Simulation summary

DD-r2SCANH with spin-orbit coupling gives the calcium mercury telluride CaHgTe2 (C2/m, no. 12) a smallest vertical gap relative to the band gap E_g, both from DD-r2SCANH of 0.03 eV.
r²SCAN gives the calcium cobalt germanide Ca3Co4Ge4 (I-43m, no. 217) a Co–Ge nearest-neighbor distance of 2.29 Å and a Ca–Ge nearest-neighbor distance of 2.98 Å.
r²SCAN gives Mg2Ir2PdZn5 (P4/mbm) a real part of the dielectric function at 633 nm of -6.3 and an ε″(633 nm) of 13.
r²SCAN gives KZn(HPO4)(H2PO4)·H2O (P-1, no. 2) an enthalpy of formation of -1.81 eV per atom.
HSE06 gives the strontium manganese phosphide Sr4MnP4 (P42/nmc, no. 137) a calculated bandgap of 0.00 eV.
r²SCAN predicts that AsIrO6Zn (P-31c, no. 163) (at 600 K) has a frequency at 50% cumulative lattice thermal conductivity of 66 cm-1 and a frequency at 90% cumulative lattice thermal conductivity of 191 cm-1.
r²SCAN gives vanadium arsenide (I41md, no. 109) a ⟨q_Bader⟩(V) of 1.06 e and a ⟨q_Bader⟩(As) of -1.06 e.
r²SCAN gives a film of a-B2O3 on Ga2AsP (remark: a learned potential made the glass; this method failed its lab check) a density of the dielectric of 1.553 g cm⁻³ and an ε_∞ of the gate dielectric of 1.930.